{"formula": "CaFe3O5", "sg": "Cmcm", "xc": "HSE06", "optical dielectric constant": 5.37, "refractive index": 2.32, "birefringence Δn": 0.043, "below-gap reflectance": 0.158, "optical polarizability [Å³ per formula unit]": 13.7}
{"formula": "Ba4PdAu2", "sg": "C2/m, no. 12", "xc": "r2SCAN", "G-modulus [GPa]": 8.2, "tensile modulus [GPa]": 21.9, "Poisson ratio": 0.33, "D_calc [g/cm^3]": 6.09, "bulk modulus under hydrostatic loading [GPa]": 21.4, "universal anisotropic index": 0.65}
{"formula": "Ac2Rh3PdGe4", "sg": "P-4m2", "xc": "r²SCAN with the coupling to phonons", "electronic specific heat coefficient γ calculated with r2SCAN [mJ/(mol K²)]": 32.38}
{"formula": "CsRbNaAs", "sg": "P6_3mc, no. 186", "xc": "TASK", "electron effective mass m* [m_e]": 0.29}
{"formula": "Pa2N2Po", "sg": "I4/mmm, no. 139", "xc": "r2SCAN", "Re ε_r at 633 nm wavelength": 11, "absorptive part ε_2 of the complex permittivity for 633 nm light": 4.4}
{"formula": "Hf2Au2In", "sg": "P42/mnm", "xc": "r2SCAN", "average Bader volume per Hf atom [Å3]": 14.6, "average Bader volume per Au atom [Å3]": 23.9, "average Bader volume per In atom [Å3]": 22.4}
{"formula": "Gd2Si2O7", "sg": "C2/m, no. 12", "xc": "r²SCAN and HSE06", "optical dielectric constant": 3.03, "ε_ion": 6.07, "refractive index": 1.74, "birefringence Δn": 0.068, "below-gap reflectance": 0.073, "optical polarizability [Å³ per formula unit]": 14.3}
{"formula": "Sc3NiC4", "sg": "Immm, no. 71", "xc": "r2SCAN", "Sc a-axis RMS displacement at 298 K [angstrom]": 0.058, "rms displacement u_rms of Sc along [010] at T = 298 K [angstrom]": 0.055, "root mean square atomic displacement (Sc, ∥ c, 298 K) [angstrom]": 0.059, "Ni a-axis RMS displacement at 298 K [angstrom]": 0.063, "rms displacement u_rms of Ni along [010] at T = 298 K [angstrom]": 0.054, "root mean square atomic displacement (Ni, ∥ c, 298 K) [angstrom]": 0.055}
{"formula": "Rb2WBr2Cl4", "sg": "I4/mmm, no. 139", "xc": "HSE06", "computed minimum vertical gap between the valence and conduction bands [eV]": 1.37}
{"formula": "InGaO3", "sg": "Cmc2_1, no. 36", "xc": "HSE06+D3(BJ)", "E_form [eV per atom]": -1.78}
{"formula": "CaBi4Si3O13", "sg": "P6_3, no. 173", "xc": "r2SCAN", "hole eff. mass (ab plane) [m_e]": 3.3, "hole effective mass along the c axis [m_e]": 1.4}
{"formula": "CaIr2ZnSi", "sg": "P4/nmm, no. 129", "case": "(0 0 1) facet, outermost layer Si, subsurface 2 Ir and, on the other side, outermost layer Ca, subsurface Ir", "xc": "r2SCAN", "average surface energy [J/m²]": 1.74, "half the trace of the mean surface stress tensor (tensile positive) [N/m]": 1.2}
{"formula": "Hf3Al2", "sg": "P4_2/mnm, no. 136", "xc": "PET-MAD-S 1.6 (machine-learned potential)", "E_form [eV per atom]": -0.38}
{"formula": "Li2PbTcCl8", "sg": "P-1, no. 2", "xc": "r²SCAN+rVV10", "hole effective mass along the c axis [m_e]": 1.0, "m_h* (3° from a*) [m_e]": 5.1, "hole effective mass m_h* at 13° from the b* axis [m_e]": 9.2}
{"formula": "Mg3TiO5", "sg": "P3", "xc": "r2SCAN", "magnetic moment [μ_B/atom]": 0.00}
{"formula": "Pd2ZnAl", "sg": "Fm-3m, no. 225", "xc": "TM", "cell volume per atom [Å^3/atom]": 13.9}
{"formula": "ordered CaPd2Sn1.5Ge0.5", "sg": "P-4m2, no. 115", "xc": "r2SCAN", "remark": "metallic, and in good metals electrons carry most of the heat", "bulk modulus divided by modulus of rigidity": 5.46, "P-wave velocity V_P [km/s]": 3.85, "sound velocity v_T (shear mode) [km/s]": 1.48, "Debye-averaged speed of sound [km/s]": 1.68, "characteristic Debye temperature Θ [K]": 180, "κ_ph,min [W/(m·K)]": 0.49}
{"formula": "Ti2Ta2Co", "sg": "I4/mmm, no. 139", "xc": "r2SCAN", "mean Bader effective charge Q_B of Ti [e]": 1.10, "mean Bader effective charge Q_B of Ta [e]": -0.43, "mean Bader effective charge Q_B of Co [e]": -1.33}
{"formula": "Rh3CuIn4", "sg": "I4/mmm, no. 139", "xc": "r2SCAN", "electronic DOS at the Fermi energy [per eV per atom]": 0.42}
{"formula": "MoP2 (111) (Cmc2_1) deposited on ScAlN2 (010) (Pmc2_1) [wurtzite (10-10)]", "xc": "r²SCAN+rVV10 with HSE06 band edges", "remark": "this method failed a lab check: a barrier's change between two metals on one substrate", "φ_Bn [eV]": 1.35, "φ_Bp [eV]": 2.85}
{"formula": "MgIr6Ga5", "sg": "Cmmm, no. 65", "xc": "r2SCAN", "D(E_F) with spin-orbit interaction [per eV per atom]": 0.12}
{"formula": "BaCdOSe", "sg": "P6_3mc, no. 186", "xc": "r²SCAN + spin-orbit coupling", "valence-band spin splitting Δ_v [meV]": 0.00, "SOC-induced conduction-band spin splitting [meV]": 0.00, "k-linear conduction-band spin-splitting coefficient [eV Å]": 0.21}
{"formula": "w-AlN", "case": "tin incorporated on the aluminum sublattice, growth conditions giving the lowest defect formation energy", "xc": "r²SCAN with HSE06 band edges", "defect formation energy of the +1 charge state for E_F at the valence band edge [eV]": -0.68, "defect formation energy of the 0 charge state for E_F at the valence band edge [eV]": 4.05, "defect formation energy of the -1 charge state for E_F at the valence band edge [eV]": 8.49, "defect formation energy of the -2 charge state for E_F at the valence band edge [eV]": 14.45, "defect formation energy of the -3 charge state for E_F at the valence band edge [eV]": 20.59}
{"formula": "ordered Sn0.25Ge0.5Si0.25O2", "sg": "Cmmm, no. 65", "xc": "HSE06@PBE", "computed band gap [eV]": 3.77}
{"formula": "RbMg4Sb3", "sg": "P4/mmm, no. 123", "case": "pressure: 8 GPa", "xc": "PET-MAD-S 1.6+D3(BJ) (machine-learned potential)", "remark": "without LO-TO splitting", "highest optical phonon frequency at Γ [cm^-1]": 328}
{"formula": "NOF", "sg": "P2_12_12_1, no. 19", "xc": "LDA", "cell volume per atom [Å^3/atom]": 12.7}
{"formula": "Ba2Pt3AgIn4", "sg": "P-4m2, no. 115", "xc": "r2SCAN", "CIELAB lightness L*": 82, "color coordinate a*": -5, "CIE 1976 b* coordinate": 12, "chroma C*": 13}
{"formula": "SmBi2O4I", "sg": "P4/mmm, no. 123", "case": "calculated at 600 K", "xc": "r2SCAN", "cubic anharmonicity of the forces at classical thermal amplitudes as a percentage of the harmonic term": 22, "four-phonon percentage of the total scattering rate of heat-carrying phonons": 22, "Wigner coherence term as a percentage of total κ_L": 11}
{"formula": "Rh4NiPtAl6", "sg": "C2/m", "xc": "SOGGA11", "computed band gap [eV]": 0.00}
{"formula": "Sc3ZnO", "sg": "Cmcm", "xc": "r2SCAN", "second-order elastic constant C44 [GPa]": 73.1, "second-order elastic constant C55 [GPa]": 70.0, "second-order elastic constant C66 [GPa]": 74.5}
{"formula": "Mg2Ru2SnGe", "sg": "P4mm", "xc": "r2SCAN", "remark": "metallic, and in good metals electrons carry most of the heat", "bulk modulus divided by modulus of rigidity": 1.99, "P-wave velocity V_P [km/s]": 4.68, "sound velocity v_T (shear mode) [km/s]": 2.57, "Debye-averaged speed of sound [km/s]": 2.86, "characteristic Debye temperature Θ [K]": 321, "κ_ph,min [W/(m·K)]": 0.78}
{"formula": "CeRhIn", "sg": "P-62m, no. 189", "case": "biaxially strained by +1.5% in the (0001) plane, cell otherwise fixed", "xc": "SOGGA11", "near-Fermi-level density of states (DOS, window half-width ≈ 0.2 eV) [states/eV per atom]": 1.571, "strain energy [meV atom⁻¹]": 4.350, "mean in-plane stress (negative in compression) [GPa]": 2.777}